Computed values

When I in the Pt matrix (T = 450 K) is calculated with r²SCAN, the segregation energy at the deepest site is -1.504 eV and the volume added per dissolved atom is 8.119 Å³.